Zr24Au10C12PS [P21/m] by r²SCAN => theoretical density 9.00 g/cm³, energy above the convex hull of competing phases 80 meV/atom, cohesive energy per atom 6.45 eV per atom, total DOS at the Fermi energy 0.58 per eV per atom